PBEsol run on AlSiP in #8 finished: cell volume V = 244.9 Å³, number of formula units Z = 4
r²SCAN run on Mg4Ag3Sn in #166 finished: cell volume V (hexagonal axes) = 463.9 Å³, number of atoms in the cell = 24
PBEsol run on Li4CoAuIn2 in #160 finished: cell volume V (hexagonal axes, Z = 3) = 370.2 Å³
r2SCAN+rVV10 run on AgInSeS in I212121 finished: cell volume V (16 atoms) = 413.0 Å³, volume per atom = 25.81 Å³
r2SCAN+rVV10 run on KAuBr4 in #140 finished: cell volume V (Z = 4) = 779.0 Å³
r²SCAN run on NbMo3 in P4/mmm finished: cell volume V (4 atoms) = 64.63 Å³
r2SCAN+U run on Cs2LiTiF6 in #12 finished: cell volume V = 350.8 Å³, number of atoms in the cell = 20
PBE run on hexagonal PtSn finished: cell volume V (4 atoms) = 83.53 Å³
r²SCAN run on Ti6Mo2N9 in #44 finished: cell volume V = 338.6 Å³, number of formula units Z = 2
r²SCAN run on Mg8PtAg2 in #12 finished: cell volume V (22 atoms) = 430.3 Å³
r²SCAN run on face-centered cubic Au finished: cell volume V = 70.06 Å³, number of atoms in the cell = 4, volume per atom = 17.52 Å³
PET-MAD-S 1.6 (machine-learned potential) run on Zr2TaRh in Cmmm finished: cell volume V (8 atoms) = 151.7 Å³, volume per atom = 18.96 Å³
PET-OMAD-S (machine-learned potential) run on In3GaP4 in I422 finished: cell volume V = 309.7 Å³, number of formula units Z = 2
MEAM (force field) run on α-Ti finished: cell volume V = 35.22 Å³, number of atoms in the cell = 2
PET-OMAD-S (machine-learned potential) run on ordered Ga0.75Al0.25As in #156 finished: cell volume V (8 atoms) = 182.2 Å³
r2SCAN+D4 run on NaOH in #129 finished: cell volume V = 60.36 Å³, number of atoms in the cell = 6